Simulation summary

## CdMgO₄Zn₂ (R3m, no. 160), (112̄0) plane strained biaxially by +2%
DFT-PBEsol results
E_strain: 6.165 meV atom⁻¹
average of the two in-plane principal stresses (tension taken as positive): 4.018 GPa

## Zr6Mn7 (C2/m)
DFT-r2SCAN results
shear modulus G: 54 GPa
Young's modulus of elasticity: 133 GPa

## C16H21BrO (P21)
r²SCAN+rVV10 results
calculated bandgap energy: 3.79 eV

## Sc₄Y₃ (Immm, no. 71)
DFT-r2SCAN results
⟨V_Bader⟩(Y): 26.7 Å³
⟨V_Bader⟩(Sc): 30.1 Å³

## Ni₃Ge(111)/MoSe₂(0001)
r²SCAN+rVV10 results
shortest distance across the interface: 2.43 Å
potential step due to the interface dipole: 0.456 eV

## Ga₉HfZr₂ (P4/mmm, no. 123)
DFT-r2SCAN results
volume per atom: 17.0 A^3/atom

## DyKO₃Zn (Cmcm, no. 63)
DFT-HSE06 results
remark: 4f moments left out
magnetization M: 0.00 μ_B/atom

## K6OSeS (P3m1), 1 + 1 superlattice
DFT-r2SCAN results
density: 2.415 g/cc
avg. NN distance rNN: 2.729 Å
a: 7.296 Å
c: 5.394 Å
average nearest-neighbor distance around Se (CN = 12): 3.507 Å
average nearest-neighbor distance around S (CN = 12): 3.490 Å

## B₂Ca₂MnO₆ (C2/m, no. 12)
r²SCAN+U results
stiffness coefficient c46: 20.8 GPa

## C₂₃H₁₃NO₂ (P2₁/m, no. 11)
r²SCAN+rVV10 results
hole mass along the b-axis: 6.7 m₀
hole effective mass at 9 degrees from the crystallographic c direction: 14 m₀
hole effective mass at 9 degrees from the direction perpendicular to the bc plane: 30 m₀

## a-Hf₀.₇₈W₀.₂₂O₂.₂₂
r²SCAN+rVV10 results
remark: a learned potential made the glass
harmonic heat capacity at 500 K: 0.330 J g⁻¹ K⁻¹
harmonic heat capacity at 600 K: 0.342 J g⁻¹ K⁻¹

## (101̄2) Hf₃NSi₃TaW surface (P6̄c2, no. 188)
DFT-r2SCAN results
surface energy per unit area: 2.42 J/m²

## BiInNa₂Se₄ (P2/m, no. 10)
r²SCAN+rVV10 shifted to the HSE06 gap results
calculated energy difference ΔE (absorption onset minus band gap): 0.96 eV
photon energy hν at the 10 per micron onset of direct absorption: 2.66 eV
coefficient of direct absorption for 589 nm light: 0.14 per μm
limiting efficiency of a 0.5-micrometre-thick solar cell based on the direct absorption spectrum: 9.2 %

## Cr₃LiMn₂O₈ (R3m, no. 160)
r²SCAN+U results
energy above hull (E_hull): 7 meV atom⁻¹
density: 4.58 g/cc

## ZnPo (F-43m), neutral Zn interstitial, 32-atom cell, Zn-rich
DFT (LDA) results
remark: doubtful
ΔEf: 1.52 eV

## (210) P₂Zr surface (Pnma, no. 62), Zr termination above 2 P
DFT-r2SCAN results
surface energy per unit area: 1.14 J/m²